Calculated properties

formula & symmetry & case & functional & remark & result \\
\hline
V6Cr2Mo3In & Immm, #71 & at 12 GPa & DFT-PBEsol & - & average DOS within approximately ±0.4 eV of the Fermi level 0.770 states/eV per atom \\
Zr4FeGa & P4/mcc, #124 & - & DFT-r2SCAN & - & average DOS within approximately ±0.4 eV of the Fermi level 1.125 states/eV per atom \\
HfTaMn2 & P4/mmm, #123 & - & DFT-PBEsol & doubtful: it relaxed to a cell whose proportions differ from the given one's by over 8% & average DOS within approximately ±0.4 eV of the Fermi level 0.855 states/eV per atom; spin polarization around the Fermi energy -14.96 %; max. atomic spin moment m_s 0.245 μB \\
RhZn15 & P312, #149 & - & r2SCAN+SOC & - & average DOS within approximately ±0.4 eV of the Fermi level 0.226 states/eV per atom \\